First-principles data

crystal; symmetry; case; functional; result
PtIn6Ge2O9; Fm-3m; Cr-for-Pt substitution (Cr(Pt)), in the growth environment that most promotes this defect; r²SCAN with HSE06 band edges; defect formation energy at mid-gap 3.74 eV
alpha-lanthanum metaborate; -; temp. 300 K; r²SCAN; "median group velocity of heat-carrying phonons along the direction of lowest thermal conductivity 2.5 km s⁻¹; median lifetime of the phonons responsible for heat conduction along the hardest heat-flow direction 6.3 ps"